DFT results

According to DFT (PBE), ThTi2Si2C (P4/mmm) has a magnetic moment of 0.00 μB/formula unit. According to DFT (r2SCAN), Hf7Rh2B11 (Pmmm, no. 47) has a total magnetic moment of 0.00 μB per formula unit. According to DFT (r2SCAN), Mn3FeRh2 (P4/mmm) (remark: another spin order may be lower) has a net moment of 15.09 μB/formula unit. At the DFT (r2SCAN) level, NaInSnO4 (Pnma, no. 62) shows a net magnetic moment of 0.00 μB per formula unit. At the DFT (PBEsol) level, MnPt (Pmma, no. 51) shows a total magnetic moment of 0.00 μB per formula unit. According to DFT (r2SCAN), NiIn2Sn (Cmcm, no. 63) has a total magnetic moment per formula unit of 0.00 μB. According to DFT (PBE), H4FeO2Cl2 (C2/m) (remark: other calculations of this phase find no net moment) has a total spin moment of 4.00 μB per formula unit. According to PBE+U, Rb2SrCo2F8 (R-3m) (remark: another spin order may be lower) has a net magnetic moment of 6.01 μB/formula unit.